Simulation summary

Q: What does DFT (PBEsol) give for BaSrNi4 (space group Immm)?
A: The volume is 20 Å3/atom.

Task: estimate the r²SCAN+rVV10 result for a film of Re(0001) on tungsten carbide-structured MoC(10−11).
Answer: interfacial cleavage energy 4.62 J/m^2, W_ad (capped at 2γ_metal) 4.62 J/m^2, contact angle (CA) 63.8 ° and interfacial distance 2.14 Å

Q: What does r²SCAN+U give for FePO4·H2O (space group C2/c, No. 15)?
A: The Néel transition temperature is 33 K, the T_MF is 63 K, the Curie–Weiss θ is -107 K, the bandwidth of spin-wave excitations is 8.8 meV, the maximum magnon velocity is 4.0 km s⁻¹ and the slowest magnon speed is 1.0 km s⁻¹.

Q: What does r2SCAN meta-GGA give for Sr2MgRh3Zn4 (space group P-4m2, No. 115)?
A: The per-atom electron population of the occupied Rh(4d) states is 9.0, the occupied Rh 4d band center relative to the Fermi level is -1.82 eV, the per-atom electron population of the occupied Zn(3d) states is 10 and the occupied Zn 3d band center relative to the Fermi level is -7.15 eV.